| compound | symmetry | method | remark | result |
|---|---|---|---|---|
| RbBrF6 | R-3m | optB88-vdW | - | cell volume V (hexagonal axes, Z = 3) 386.0 Å³; volume per atom 16.08 Å³ |
| LiAsSe2 | Cc | DFT-HSE06 | - | unit cell volume 362.4 Å³; number of formula units Z 4 |
| Rb2ZnO2 | I4/mmm | SevenNet-0 (machine-learned potential) | - | unit cell volume (10 atoms) 246.2 Å³ |
| Zn2CdSSe2 | Cm | Stillinger-Weber (force field) | - | unit-cell volume 280.3 Å³; number of formula units Z 2 |
| GaCsF4 | I-4m2 | revPBE | - | unit cell volume (Z = 2) 285.4 Å³ |
| Nd2Mn3CuGe4 | P-4m2 | DFT-r2SCAN | - | volume of the conventional unit cell 186.4 Å³; number of atoms in the cell 10 |
| Ce3Te4 | I-43d | DFT (LDA) | - | unit-cell volume (Z = 4) 797.2 Å³; volume per atom 28.47 Å³ |
| alpha-sodium carbonate | - | DFT-r2SCAN | - | volume of the unit cell 144.5 Å³; number of formula units Z 2 |
| dicopper antimonide (Cu2Sb) | Fm-3m | r2SCAN+rVV10 | - | cell volume V 215.0 Å³; number of atoms in the cell 12 |
| gamma-InSe | R3m | PBEsol+D3(BJ) | - | unit cell volume (hexagonal axes, Z = 6) 338.9 Å³ |
| Ba2MnMoO6 | P4/mmm | DFT-PBEsol | doubtful | cell volume V 125.0 Å³; number of formula units Z 1 |
| In2IrO5 | Pc | DFT-r2SCAN | - | volume of the conventional unit cell (64 atoms) 772.5 Å³ |
| L10 ZnPt | P4/mmm | DFT-PBEsol | - | volume of the unit cell (Z = 1) 27.91 Å³ |
| LiNaSiO3 | Cc | DFT-HSE06 | - | cell volume V 269.5 Å³; number of formula units Z 4 |
| dicalcium ferrite (Ca2Fe2O5) | Pbam | r2SCAN+U | - | unit cell volume (Z = 2) 214.4 Å³ |
| InS | P63/mmc | PBE+D3(BJ) | - | unit-cell volume (Z = 4) 209.0 Å³; volume per atom 26.13 Å³ |
| W3Ca2O8 | Cm | r2SCAN+U | - | unit cell volume (26 atoms) 328.1 Å³; volume per atom 12.62 Å³ |
| LiNbO3-type zinc metastannate | - | PET-MAD-S 1.6 (machine-learned potential) | - | unit-cell volume (hexagonal axes) 337.9 Å³; number of formula units Z 6 |
| L12 ScGa3 | Pm-3m | DFT-r2SCAN | - | unit-cell volume (Z = 1) 67.72 Å³; volume per atom 16.93 Å³ |
| LuHBrI | P63mc | PET-MAD-S 1.6+D3(BJ) (machine-learned potential) | - | volume of the conventional unit cell (8 atoms) 181.4 Å³; volume per atom 22.68 Å³ |
| cubic hafnium oxide | - | DFT-HSE06 | - | unit cell volume 129.2 Å³; number of atoms in the cell 12; volume per atom 10.77 Å³ |
| chromium nitride (CrN) | P-62m | DFT-HSE06 | - | unit cell volume (6 atoms) 53.05 Å³; volume per atom 8.842 Å³ |
| sodium titanium disulfide (NaTiS2) | P-3m1 | DFT-PBEsol | - | unit cell volume 70.34 Å³; number of formula units Z 1 |
| CdHg2K2S4 | Pbcn | r2SCAN+rVV10 | - | volume of the conventional unit cell 937.4 Å³; number of atoms in the cell 36 |